Simulation summary

Compound  Space group  Method  Result
Si3Sn  Cm  r2SCAN  cell volume V 159.7 Å³; number of atoms in the cell 8; volume per atom 19.96 Å³
Tl4Y3PuSe8  R-3m, no. 166  r2SCAN+rVV10  volume of the conventional unit cell (hexagonal axes) 1386 Å³; number of atoms in the cell 48